Crystal  Symmetry  System  Theory  Remark  Result
SrZn2F7  Cmmm, no. 65  -  r²SCAN  elastically unstable  elastic constant (C11) 116 GPa; elastic constant (C12) 60.5 GPa; elastic constant (C13) 45.2 GPa; elastic constant (C22) 143 GPa; elastic constant (C23) 60.3 GPa; elastic constant (C33) 189 GPa
CaPtIn  Pnma, no. 62  -  r²SCAN  -  highest mode slope 4.5 cm-1/GPa; highest mode Gruneisen parameter 1.81; least Gruneisen parameter of modes from 50 cm-1 0.8; bulk modulus 81 GPa
Sc4GeS2  Cmcm  -  r2SCAN, for the best-conducting or the mean polarisation  above a zero of ε1 at 1.80 eV that is too damped to count  energy of the lowest plasmon for the best-conducting or the mean polarisation 17.48 eV
InGaBP3  P3m1, no. 156  -  HSE06  -  volume 19.0 Å³/atom
Hf3Ag5  P4/mmm  -  r²SCAN  -  resistivity times mean free path along worst axis 17.5 ×10⁻¹⁶ Ω m²
ZnBeTe2  I-42d, no. 122  temperature: 300  Boltzmann equation in PET-MAD, on a structure that the potential relaxed and DFT didn't  -  mean lattice thermal conductivity at 300 K by the Boltzmann equation in a learned potential 17.34 W/(m K); lattice thermal conductivity in its best direction at 300 K by the Boltzmann equation in a learned potential 17.95 W/(m K); lattice thermal conductivity in its worst direction at 300 K by the Boltzmann equation in a learned potential 16.13 W/(m K); ratio of the best direction's lattice thermal conductivity to the worst's at 300 K by the Boltzmann equation in a learned potential 1.11; mean lattice thermal conductivity with one isotope of each element at 300 K by the Boltzmann equation in a learned potential 18.27 W/(m K); mean width of the phonons, as a share of their frequency, at 300 K by the Boltzmann equation in a learned potential 0.57 %
CaMn(SeO4)2  I-4m2, no. 119  -  r2SCAN+U  -  bulk modulus 82 GPa
CuInTiTe3  P2_1/m, no. 11  -  r2SCAN+rVV10  -  volume 26.1 Å³/atom